With DFT (r2SCAN), we obtain for Y$_3$Mn$_2$Ru$_4$ (P$\bar{1}$) a worst-axis ρ$_{0λ}$ of 33.5 ×10⁻¹⁶ Ω m² and a degree of spin polarization of the current of 9 %.

With DFT (r2SCAN), we obtain for MnPdAuZn (I$\bar{4}$m2) a worst-axis ρ$_{0λ}$ of 14.1 ×10⁻¹⁶ Ω m² and a degree of spin polarization of the current of 63 %.

Calculations on Nb$_5$MnRu$_{10}$B$_4$ (P4/m) with DFT (r2SCAN) yield a worst-axis ρ$_{0λ}$ of 41.0 ×10⁻¹⁶ Ω m² and a degree of spin polarization of the current of 1 %.

Calculations on Au8Al2Sn (C2/m) with DFT (r2SCAN) yield a worst-axis ρ$_{0λ}$ of 15.4 ×10⁻¹⁶ Ω m².

With DFT (r2SCAN), we obtain for SrRhSn3 (I4mm) a worst-axis ρ$_{0λ}$ of 25.8 ×10⁻¹⁶ Ω m².

With DFT (r2SCAN), we obtain for Mg2InGa8 (P4/mmm) a worst-axis ρ$_{0λ}$ of 12.0 ×10⁻¹⁶ Ω m².

With DFT (r2SCAN), we obtain for Nb$_2$AuC (R3m) a worst-axis ρ$_{0λ}$ of 11.9 ×10⁻¹⁶ Ω m².

With DFT (r2SCAN), we obtain for Ba3Pd4Ge2 (C2/m) a worst-axis ρ$_{0λ}$ of 95.8 ×10⁻¹⁶ Ω m².

With DFT (r2SCAN), we obtain for Sc$_5$Pd$_4$Ge$_6$ (Immm) a worst-axis ρ$_{0λ}$ of 60.3 ×10⁻¹⁶ Ω m².

With DFT (r2SCAN), we obtain for Ti3SnC2 MAX phase (P63/mmc) a worst-axis ρ$_{0λ}$ of 19.6 ×10⁻¹⁶ Ω m².

Calculations on Ni$_2$RhPtGe$_2$ (P4mm) with DFT (r2SCAN) yield a worst-axis ρ$_{0λ}$ of 16.1 ×10⁻¹⁶ Ω m².

With DFT (r2SCAN), we obtain for HfNiPd (Amm2) a worst-axis ρ$_{0λ}$ of 54.7 ×10⁻¹⁶ Ω m².

With DFT (r2SCAN), we obtain for SrAu$_6$Ge$_4$ (I$\bar{4}$2m) a worst-axis ρ$_{0λ}$ of 24.1 ×10⁻¹⁶ Ω m².

Calculations on V5Fe4Ru (P4/mmm) with DFT (r2SCAN) yield a worst-axis ρ$_{0λ}$ of 10.8 ×10⁻¹⁶ Ω m² and a degree of spin polarization of the current of 8 %.

Calculations on RhBi$_3$Te (P2$_1$/m) with r2SCAN+rVV10 yield a worst-axis ρ$_{0λ}$ of 46.6 ×10⁻¹⁶ Ω m².

Calculations on BaPt$_2$In$_2$ (I4/mmm) with DFT (r2SCAN) yield a worst-axis ρ$_{0λ}$ of 26.9 ×10⁻¹⁶ Ω m².